Calculated properties

[PET-OMat-S (machine-learned potential)] ZrSnTe [P4/nmm]: volume of the unit cell (Z = 2) = 148.2 Å³
[PET-OMat-S (machine-learned potential)] FeRh4Si2 [R-3m]: volume of the unit cell (hexagonal axes) = 292.2 Å³, number of formula units Z = 3
[r2SCAN+rVV10] MgHgSe2 [Pna21]: volume of the conventional unit cell = 439.4 Å³, number of formula units Z = 4, volume per atom = 27.46 Å³
[PBEsol] HfSnO4 [P4/nbm]: cell volume = 132.3 Å³, number of formula units Z = 2
[LDA] RbBC [P63/mmc]: conventional cell volume (Z = 2) = 73.69 Å³
[r2SCAN+SOC] galena (PbS) [Fm-3m]: volume of the conventional unit cell (Z = 4) = 212.3 Å³
[PBEsol] YNi2Sb2 [P4/nmm]: volume of the unit cell = 187.7 Å³, number of formula units Z = 2, volume per atom = 18.77 Å³
[SevenNet-l3i5 (machine-learned potential)] HfZr2Co [Cmc21]: volume of the conventional unit cell = 315.9 Å³, number of atoms in the cell = 16
[SevenNet-0 (machine-learned potential)] IrRhIn2 [P4/mmm]: unit cell volume (4 atoms) = 68.67 Å³
[r2SCAN] Fe9Si [R-3m]: volume of the conventional unit cell (hexagonal axes, Z = 3) = 345.3 Å³
[r2SCAN] Zn3Sb2 [C2/m]: unit cell volume (20 atoms) = 506.9 Å³, volume per atom = 25.35 Å³
[r2SCAN] Zn2VN3 [Cmc21]: unit-cell volume (Z = 4) = 275.0 Å³
[r2SCAN] HgCdAsBr [I212121]: cell volume (Z = 4) = 526.6 Å³
[PBEsol] ZrTiTa2V4Ge4 [Pmm2]: cell volume = 181.9 Å³, number of formula units Z = 1
[r2SCAN] Mg2Zn2SiN4 [P63cm]: cell volume V (Z = 6) = 612.4 Å³
[r2SCAN] GeH2 [Pnma] (remark: doubtful: it relaxed to a cell whose proportions differ from the given one's by over 8%): unit cell volume = 156.7 Å³, number of atoms in the cell = 12
[PBEsol] CaC2N2Se2 [C2/c]: volume of the conventional unit cell = 509.4 Å³, number of formula units Z = 4
[PBEsol] Ti4Mn3Rh [P4/mmm]: unit-cell volume (Z = 1) = 104.6 Å³, volume per atom = 13.07 Å³
[r2SCAN+rVV10] Ga4SnTe7 [Pc]: cell volume = 801.6 Å³, number of atoms in the cell = 24
[r2SCAN+rVV10] Pt2VSe6 [P21/m]: unit cell volume = 397.8 Å³, number of atoms in the cell = 18
[r2SCAN] Mn2FeGe3 [Cmmm]: conventional cell volume (12 atoms) = 178.4 Å³
[PBE] MnVO4 [C2/c]: conventional cell volume = 304.3 Å³, number of atoms in the cell = 24
[SevenNet-l3i5 (machine-learned potential)] Cr5Al [Cmmm]: volume of the unit cell (Z = 2) = 146.3 Å³
[r2SCAN] Cu2SnTe3 [Imm2]: unit cell volume = 344.6 Å³, number of atoms in the cell = 12
[r2SCAN+rVV10] Ca4In2N [I41/amd]: volume of the unit cell (28 atoms) = 687.1 Å³, volume per atom = 24.54 Å³
[r2SCAN] SmMgSi [I4/mmm]: cell volume V (12 atoms) = 273.7 Å³, volume per atom = 22.81 Å³
[PBEsol] HfNbCN [P3m1]: cell volume (4 atoms) = 44.78 Å³
[r2SCAN+U] NdMnO3 [Pnma]: unit cell volume = 241.6 Å³, number of formula units Z = 4, volume per atom = 12.08 Å³
[r2SCAN] Ca2RuIr3Ga4 [P-4m2]: unit cell volume (Z = 1) = 181.9 Å³
[r2SCAN] Rb3CrO4F [I4/mcm]: cell volume (36 atoms) = 676.1 Å³
[r2SCAN+SOC] Zr3Ti3Ge2Sb [P-62m]: volume of the conventional unit cell = 170.5 Å³, number of formula units Z = 1
[PBEsol] B2 ScAl: unit cell volume (2 atoms) = 37.42 Å³